First-principles data

Formula  Symmetry  Case  Theory  Remark  Result
Ba3Si2B6O16  P-1  O vacancy, site 2i at 0.37 0.95 0.2, in the growth that favours it most  r²SCAN with HSE06 band edges  further charges may be stable  formation energy in the +2 charge state with the Fermi level at the valence band maximum -5.16 eV; formation energy in the +1 charge state with the Fermi level at the valence band maximum -1.29 eV; formation energy in the 0 charge state with the Fermi level at the valence band maximum 1.81 eV
4H-SiC  P63mc  B on C's site next to Cl on C's site  HSE  -  pair binding energy (p-type limit, EF = Ev, isolated defects minus complex) 0.77 eV; pair binding energy (EF = Ev + Eg/2, isolated defects minus complex) 1.46 eV; pair binding energy (n-type limit, EF = Ec, isolated defects minus complex) 0.13 eV; pair binding energy (neutral defects, isolated defects minus complex) 2.73 eV
BaGeP  Pmma  -  r²SCAN+rVV10  -  average Bader volume of Ba 27.2 Å3; average Bader volume of Ge 26.6 Å3; average Bader volume of P 30.6 Å3
α-cristobalite beryllium fluoride  P41212, no. 92  -  HSE  -  theoretical band gap Eg 10.67 eV